Formula; Space group; Theory; Result
Co2Cu7; P-31m; SevenNet-l3i5 (machine-learned potential); "cell volume 103.5 Å³; number of atoms in the cell 9"
C3H9NO3S; No. 19; r2SCAN+rVV10; "cell volume 559.6 Å³; number of formula units Z 4"
CdHgAs4; No. 22; DFT (PBEsol); "cell volume 598.9 Å³; number of atoms in the cell 24"
Al3BP4; No. 160; r2SCAN meta-GGA; cell volume (hexagonal axes, Z = 3) 440.2 Å³